Formula & Space group & Method & Result \\
\hline
ZnNiP2O7 & P-1 & r2SCAN+U shifted to the HSE06 gap & refractive index at long wavelengths 1.70; electronic permittivity 2.91; refractive index at 589 nm 1.72; birefringence at long wavelengths 0.040; birefringence at 589 nm 0.042; Abbe number 65 \\
Rb2KInSb2 & Ibam & r2SCAN+rVV10 shifted to the HSE06 gap & refractive index at long wavelengths 2.74; electronic permittivity 7.51; refractive index at 589 nm 3.20; birefringence at long wavelengths 0.162; birefringence at 589 nm 0.463; onset of direct absorption at 1 per μm 1.52 eV \\